| Crystal | Symmetry | System | Method | Result |
|---|---|---|---|---|
| tetragonal LiYF4 (YLF) | I41/a, No. 88 | T = 300 K | r2SCAN meta-GGA | frequency below which heat is carried in 100 nm grains (50%) 76 cm-1; frequency below which heat is carried in 100 nm grains (90%) 266 cm-1 |
| monoclinic AgNa2O7P2 | C2/c, No. 15 | T = 300 K | r2SCAN meta-GGA | frequency below which heat is carried in 100 nm grains (50%) 50 cm-1; frequency below which heat is carried in 100 nm grains (90%) 198 cm-1 |
| In2Se3 | Cc | at 300 K | r²SCAN+rVV10 | frequency below which heat is carried in 100 nm grains (50%) 33 cm-1; frequency below which heat is carried in 100 nm grains (90%) 73 cm-1 |
| monoclinic BaClN3 | P21/m, No. 11 | T = 300 K | r2SCAN meta-GGA | frequency below which heat is carried in 100 nm grains (50%) 54 cm-1 |
| cubic barium lutetium oxide (BaLu2O4) | Fd-3m, No. 227 | T = 600 K | r2SCAN meta-GGA | frequency below which heat is carried in 100 nm grains (50%) 52 cm-1; frequency below which heat is carried in 100 nm grains (90%) 141 cm-1 |
| monoclinic strontium bismuth oxide (Sr2Bi2O5) | P21/m, No. 11 | T = 300 K | r2SCAN meta-GGA | frequency below which heat is carried in 100 nm grains (50%) 46 cm-1; frequency below which heat is carried in 100 nm grains (90%) 166 cm-1 |
| orthorhombic barium strontium gallium oxide (BaSrGa4O8) | Imm2, No. 44 | T = 300 K | r2SCAN meta-GGA | frequency below which heat is carried in 100 nm grains (50%) 56 cm-1; frequency below which heat is carried in 100 nm grains (90%) 252 cm-1 |
| rhombohedral magnesium cobalt chromium sulfide (Mg2Co3CrS8) | R-3m, No. 166 | T = 600 K | r2SCAN meta-GGA | frequency below which heat is carried in 100 nm grains (50%) 89 cm-1; frequency below which heat is carried in 100 nm grains (90%) 236 cm-1 |
| cubic Na3SbSe3 | P213, No. 198 | T = 300 K | r²SCAN+rVV10 | frequency below which heat is carried in 100 nm grains (50%) 29 cm-1; frequency below which heat is carried in 100 nm grains (90%) 62 cm-1 |
| CdGaSbSe | R3m | at 600 K | r²SCAN+rVV10 | frequency below which heat is carried in 100 nm grains (50%) 49 cm-1; frequency below which heat is carried in 100 nm grains (90%) 94 cm-1 |
| perovskite calcium zirconium sulfide | - | T = 300 K | r2SCAN meta-GGA | frequency below which heat is carried in 100 nm grains (50%) 60 cm-1; frequency below which heat is carried in 100 nm grains (90%) 170 cm-1 |
| SrPd(PO4)2 | C2/c | at 600 K | r2SCAN meta-GGA | frequency below which heat is carried in 100 nm grains (50%) 69 cm-1; frequency below which heat is carried in 100 nm grains (90%) 552 cm-1 |
| LaCuO2 | P63/mmc | at 300 K | r2SCAN meta-GGA | frequency below which heat is carried in 100 nm grains (50%) 61 cm-1; frequency below which heat is carried in 100 nm grains (90%) 149 cm-1 |
| orthorhombic Ge2N2O | Imm2, No. 44 | T = 300 K | r2SCAN meta-GGA | frequency below which heat is carried in 100 nm grains (50%) 130 cm-1; frequency below which heat is carried in 100 nm grains (90%) 268 cm-1 |
| orthorhombic CaO10P2V2 | Fdd2, No. 43 | T = 300 K | r²SCAN+U | frequency below which heat is carried in 100 nm grains (50%) 85 cm-1; frequency below which heat is carried in 100 nm grains (90%) 362 cm-1 |
| orthorhombic barium rhodium fluoride (BaRhF5) | P212121, No. 19 | T = 600 K | r2SCAN meta-GGA | frequency below which heat is carried in 100 nm grains (50%) 43 cm-1; frequency below which heat is carried in 100 nm grains (90%) 125 cm-1 |